First-principles data

Task: estimate the PBEsol result for zinc-blende HfC in F-43m.
Answer: conventional cell volume 124.6 Å³ and number of formula units Z 4

Task: estimate the PBE result for orthorhombic intermetallic KTl$_2$ in Imma, orthorhombic.
Answer: conventional cell volume 439.9 Å³, number of formula units Z 4 and volume per atom 36.66 Å³

Task: estimate the MACE-MPA-0 (machine-learned potential) result for monoclinic Ca$_2$La$_2$Pd$_2$CuAg in Cm, monoclinic.
Answer: conventional cell volume (16 atoms) 411.1 Å³

Task: estimate the r2SCAN result for Sr7Ag2Au2 in Imm2.
Answer: conventional cell volume 796.2 Å³, number of formula units Z 2 and volume per atom 36.19 Å³

Task: estimate the r2SCAN result for rhombohedral magnesium zirconium oxide MgZrO$_3$ in R$\bar{3}$c, rhombohedral.
Answer: conventional cell volume (hexagonal axes) 361.5 Å³, number of formula units Z 6 and volume per atom 12.05 Å³

Q: What does r²SCAN+rVV10 give for rhombohedral magnesium boride MgB in R$\bar{3}$m, rhombohedral?
A: The conventional cell volume (hexagonal axes) is 150.8 Å³ and the number of atoms in the cell is 12.

Task: estimate the r2SCAN result for WCoIrRh in I-4m2.
Answer: conventional cell volume 109.3 Å³ and number of formula units Z 2

Task: estimate the r2SCAN result for monoclinic Na$_3$Mn$_2$O$_2$S$_2$ in C2, monoclinic.
Answer: conventional cell volume 611.6 Å³, number of formula units Z 4 and volume per atom 16.99 Å³

Task: estimate the r2SCAN result for tetragonal intermetallic Ba$_2$PdPt$_3$Zn$_4$ in P$\bar{4}$m2, tetragonal.
Answer: conventional cell volume 206.8 Å³ and number of formula units Z 1

Task: estimate the r2SCAN result for rhombohedral Ac$_2$SF$_4$ in R$\bar{3}$m, rhombohedral.
Answer: conventional cell volume (hexagonal axes, Z = 3) 374.0 Å³ and volume per atom 17.81 Å³

Task: estimate the vdW-DF3-opt2 result for CdCl2-type CoCl$_2$.
Answer: conventional cell volume (hexagonal axes, Z = 3) 178.0 Å³ and volume per atom 19.78 Å³

Task: estimate the r²SCAN+rVV10 result for tetragonal rubidium copper chloride Rb$_2$CuCl$_7$ in I4/mmm, tetragonal.
Answer: conventional cell volume 542.0 Å³ and number of formula units Z 2

Q: What does r2SCAN give for hexagonal Ca$_3$Co(CN)$_3$ in P6$_3$/m, hexagonal?
A: The conventional cell volume (Z = 2) is 303.8 Å³.

Task: estimate the r2SCAN result for cubic intermetallic Ti$_2$MnCo in Fm$\bar{3}$m, cubic.
Answer: conventional cell volume (Z = 4) 206.2 Å³

Task: estimate the r²SCAN+rVV10 result for trigonal Cd$_3$Te$_2$S in P3m1, trigonal.
Answer: conventional cell volume (6 atoms) 187.4 Å³

Task: estimate the PBE result for monoclinic calcium lanthanum titanium oxide CaLa$_2$TiO$_6$ in P2$_1$/c, monoclinic.
Answer: conventional cell volume 278.6 Å³, number of atoms in the cell 20 and volume per atom 13.93 Å³

Q: What does PBE give for TiSiO4 in Cmmm?
A: The conventional cell volume (Z = 2) is 112.3 Å³.

Task: estimate the AM05 result for corundum-type Ga$_2$O$_3$.
Answer: conventional cell volume (hexagonal axes, 30 atoms) 296.5 Å³

Task: estimate the RPBE result for tetragonal gallium aluminum antimonide Ga$_2$AlSb$_3$ in I$\bar{4}$m2, tetragonal.
Answer: conventional cell volume 371.3 Å³ and number of formula units Z 2

Task: estimate the r²SCAN+rVV10 result for monoclinic TeO$_2$ in P2$_1$/c, monoclinic.
Answer: conventional cell volume (Z = 4) 183.6 Å³

Task: estimate the HSE06 result for tetragonal CdSbP in P4$_1$, tetragonal.
Answer: conventional cell volume (Z = 8) 702.5 Å³ and volume per atom 29.27 Å³

Task: estimate the r²SCAN+rVV10 result for monoclinic nickel hafnium sulfide Ni$_2$HfS$_4$ in C2/m, monoclinic.
Answer: conventional cell volume 242.2 Å³ and number of formula units Z 2

Q: What does LDA give for hcp Ru in P63/mmc?
A: The conventional cell volume is 26.23 Å³, the number of atoms in the cell is 2 and the volume per atom is 13.12 Å³.

Q: What does r²SCAN+D3(BJ) give for trigonal tin platinum selenide SnPt$_2$Se$_6$ in P$\bar{3}$1m, trigonal?
A: The conventional cell volume is 215.4 Å³ and the number of atoms in the cell is 9.

Q: What does PBEsol give for tetragonal rhodium mercury zinc hydride Rh$_4$Hg$_2$Zn$_3$H in I4/mmm, tetragonal?
A: The conventional cell volume is 273.2 Å³ and the number of atoms in the cell is 20.

Task: estimate the r2SCAN result for monoclinic intermetallic Nb$_2$Ru$_7$ in C2/m, monoclinic.
Answer: conventional cell volume (Z = 2) 268.3 Å³

Q: What does PET-OMAD-S (machine-learned potential) give for cubic intermetallic ZrPt$_2$In in Pm$\bar{3}$m, cubic?
A: The conventional cell volume is 290.2 Å³, the number of atoms in the cell is 16 and the volume per atom is 18.14 Å³.

Task: estimate the PET-OMat-S (machine-learned potential) result for monoclinic intermetallic Au$_5$Zn$_2$Al$_2$ in C2/m, monoclinic.
Answer: conventional cell volume 310.6 Å³ and number of atoms in the cell 18

Q: What does r2SCAN give for trigonal Th$_2$GeON in P3m1, trigonal?
A: The conventional cell volume is 102.2 Å³ and the number of formula units Z is 1.

Q: What does LDA give for tetragonal intermetallic Mg$_2$YPt$_2$ in I4/mmm, tetragonal?
A: The conventional cell volume (10 atoms) is 189.5 Å³ and the volume per atom is 18.95 Å³.

Q: What does HSE06 give for NiV in Pm-3m?
A: The conventional cell volume is 25.16 Å³ and the number of atoms in the cell is 2.

Task: estimate the r²SCAN+rVV10 result for rhombohedral silver tin chloride Ag$_2$SnCl$_6$ in R$\bar{3}$, rhombohedral.
Answer: conventional cell volume (hexagonal axes, 27 atoms) 646.6 Å³